Computed values

[r²SCAN+rVV10] cubic antimony arsenide (SbAs) (P2₁3): magnetic moment = 0.0 μB/atom
[r2SCAN] tetragonal Al₂AuCaPt (P4/nmm): avg. Bader charge (Ca) = 1.45 e, avg. Bader charge (Pt) = -3.26 e, avg. Bader charge (Au) = -1.73 e, avg. Bader charge (Al) = 1.77 e